DFT results

At the r2SCAN meta-GGA level, NbPtAl2 in I-4m2 shows a volume of the conventional unit cell (Z = 2) of 125.1 Å³.

At the r²SCAN+D4 level, (HF)(ClF) in Cmc21 shows a cell volume V of 242.4 Å³ and a number of formula units Z of 4.

At the DFT (PBE) level, Li2CoNiO4 in P-3m1 shows a volume of the conventional unit cell (8 atoms) of 68.91 Å³.

According to r2SCAN meta-GGA, CaNiGa6 in P4/mmm has a volume of the conventional unit cell of 140.8 Å³ and a number of formula units Z of 1.

According to DFT (PBEsol), hcp Al in P63/mmc has a volume of the conventional unit cell of 32.68 Å³ and a number of atoms in the cell of 2.

At the HSE06 hybrid DFT level, Ti2VGe2Si4 in C222 shows a unit cell volume (Z = 2) of 250.7 Å³.

At the HSE06 hybrid DFT level, Ti2Os3P2 in R3m shows a unit cell volume (hexagonal axes) of 300.2 Å³ and a number of atoms in the cell of 21.

According to HSE06+D3, ordered W0.5Mo0.5S2 in Pm has a cell volume V (6 atoms) of 99.90 Å³.

According to DFT (PBEsol), TiAl in P-6m2 has a unit cell volume (Z = 1) of 32.38 Å³.

At the PET-OMat-S (machine-learned potential) level, Ba2SrMnReO8 in R3m shows a conventional cell volume (hexagonal axes, Z = 3) of 659.3 Å³.

According to DFT (PBEsol), Al4NPSb2 in R3m has a conventional cell volume (hexagonal axes, 24 atoms) of 522.5 Å³ and a volume per atom of 21.77 Å³.

At the optB88-vdW level, Mo2Se3Te in P3m1 shows a unit cell volume of 137.2 Å³ and a number of atoms in the cell of 6.

According to r²SCAN+rVV10, Ta3NbW2Ag2 in Pmm2 has a unit-cell volume of 137.1 Å³, a number of formula units Z of 1 and a volume per atom of 17.13 Å³.

According to optB86b-vdW, TlAgS in Pnma has a unit cell volume (12 atoms) of 283.6 Å³ and a volume per atom of 23.63 Å³.

According to PET-OMat-S (machine-learned potential), CaNi4O8 in R-3m has a unit cell volume (hexagonal axes) of 473.1 Å³ and a number of formula units Z of 3.

According to vdW-DF3-opt1, Cu2Ga2SeSTe2 in C2 has a volume of the unit cell of 375.0 Å³, a number of atoms in the cell of 16 and a volume per atom of 23.43 Å³.

According to r²SCAN+rVV10, Si2O3I2 in C2 has a conventional cell volume of 366.4 Å³, a number of atoms in the cell of 14 and a volume per atom of 26.17 Å³.

According to BLYP, Na2ZrF6 in P-62m has a unit cell volume of 108.7 Å³, a number of formula units Z of 1 and a volume per atom of 12.08 Å³.

According to PET-OMat-S (machine-learned potential), Cu2ZnPbS4 in I-42m has a unit cell volume of 338.0 Å³, a number of atoms in the cell of 16 and a volume per atom of 21.13 Å³.

According to DFT (PBE), SnO2 in Fd-3m has a cell volume (Z = 16) of 742.2 Å³.

According to r2SCAN meta-GGA, CuBSSe in Cc has a conventional cell volume (Z = 4) of 246.6 Å³ and a volume per atom of 15.41 Å³.

According to r²SCAN+rVV10, CF in P63mc has a cell volume (Z = 4) of 64.00 Å³.

At the PET-OMat-S (machine-learned potential) level, Fe5CoNi in R3m shows a cell volume (hexagonal axes, 21 atoms) of 223.3 Å³.

At the r2SCAN meta-GGA level, Y3Ag3TeS8 in R-3m shows a volume of the unit cell (hexagonal axes) of 1026 Å³ and a number of atoms in the cell of 45.

At the PET-OMat-S (machine-learned potential) level, B2NP in R3m shows a unit cell volume (hexagonal axes, 12 atoms) of 105.6 Å³.

According to HSE06 hybrid DFT, AgFeBr2I2 in C2 has a cell volume (12 atoms) of 485.1 Å³.

According to vdW-DF3-opt2, InGaAl2P4 in P-4m2 has a volume of the unit cell (8 atoms) of 174.4 Å³.

According to DFT (PBEsol), MnP-type FeP in Pnma has a volume of the conventional unit cell (8 atoms) of 87.74 Å³.

At the r²SCAN+rVV10 level, Li2PbSiS4 in I-42m shows a unit cell volume of 321.1 Å³ and a number of atoms in the cell of 16.

According to r²SCAN+rVV10, Rb3ScAs2 in Ibam has a cell volume V of 870.0 Å³ and a number of formula units Z of 4.

According to SCAN, 312 MAX phase Ti3GeC2 has a cell volume of 145.9 Å³ and a number of atoms in the cell of 12.

At the r2SCAN meta-GGA level, Yb5Sn3 in P63/mcm shows a unit cell volume (16 atoms) of 482.1 Å³.